| formula | space group | functional | result |
|---|---|---|---|
| cesium tetrachloromercurate (Cs2HgCl4) | #40 | r²SCAN+rVV10 | decomposition energy (negative if stable) 40 meV/atom |
| GaCd4SbTe4 | #160 | r²SCAN+D3 | decomposition energy (negative if stable) 30 meV/atom |
| CsGeIBr2 | #123 | r²SCAN+rVV10 | decomposition energy (negative if stable) 19 meV/atom |
| beta-RuTa | - | r2SCAN | decomposition energy (negative if stable) 99 meV/atom; DOS at the Fermi level 1.00 per eV per atom |
| Te2S7 | #5 | r²SCAN+rVV10 | decomposition energy (negative if stable) 40 meV/atom |
| Ba2LiNaH6 | #225 | r2SCAN | decomposition energy (negative if stable) 13 meV/atom |
| Nb2NSe2 | #166 | r²SCAN+rVV10 | decomposition energy (negative if stable) 90 meV/atom; DOS at the Fermi level 0.43 per eV per atom |
| Nb5B2P | #140 | r2SCAN | decomposition energy (negative if stable) -58 meV/atom; DOS at the Fermi level 0.21 per eV per atom |
| ScKSeS | #166 | r²SCAN+rVV10 | decomposition energy (negative if stable) 7 meV/atom; energy of cohesion 4.69 eV/atom |
| Pt3RuCsP2 | #129 | r2SCAN | decomposition energy (negative if stable) 47 meV/atom; DOS at the Fermi level 0.33 per eV per atom |
| Ga6Zn4Ag2Sr3 | #139 | r2SCAN | decomposition energy (negative if stable) 16 meV/atom; DOS at the Fermi level 0.38 per eV per atom |
| Ni2YSi2 | #139 | r2SCAN | decomposition energy (negative if stable) 145 meV/atom; energy of cohesion 5.28 eV/atom; DOS at the Fermi level 0.44 per eV per atom |
| BaMn3NiP3 | P4/nmm | r2SCAN | decomposition energy (negative if stable) 69 meV/atom; DOS at the Fermi level 0.26 per eV per atom |
| ScCuTl2Br6 | #225 | r²SCAN+rVV10 | decomposition energy (negative if stable) 56 meV/atom |
| InAuMg | #166 | r2SCAN | decomposition energy (negative if stable) 27 meV/atom; DOS at the Fermi level 0.33 per eV per atom |
| CrBO3 | Pnma | r²SCAN+U | decomposition energy (negative if stable) 53 meV/atom |
| ZnCdBa2O2S2 | #119 | r2SCAN | decomposition energy (negative if stable) 71 meV/atom |
| Mg(OH)2·H2O | P1 | r²SCAN+rVV10 | decomposition energy (negative if stable) 26 meV/atom |
| SnAuCs2 | #115 | r2SCAN | decomposition energy (negative if stable) 36 meV/atom |
| CaSrSi | #62 | r²SCAN+rVV10 | decomposition energy (negative if stable) -19 meV/atom |
| Re2NaCsO8 | #164 | r2SCAN | decomposition energy (negative if stable) 14 meV/atom |
| Re4Tc | R-3m | r2SCAN | decomposition energy (negative if stable) 8 meV/atom; DOS at the Fermi level 0.85 per eV per atom |
| Nb3Ba2KO10 | #38 | r2SCAN | decomposition energy (negative if stable) 38 meV/atom |
| RbGeBrF3 | #1 | r2SCAN | decomposition energy (negative if stable) 39 meV/atom |